Calculated properties

MnO (space group R3m, #160); DFT (LDA); total magnetic moment per formula unit: 0.00 μB
Sr₂Zn₃In (space group Cm, #8); DFT-r2SCAN; magnetic moment: 0.00 μB/formula unit
HoRuB₂ (space group Pnma, #62); DFT-r2SCAN (remark: 4f moments left out); total magnetic moment per formula unit: 0.00 μ_B
RbAuInCl₆ (space group C2, #5); r2SCAN+rVV10; total magnetic moment: 0.00 μB/formula unit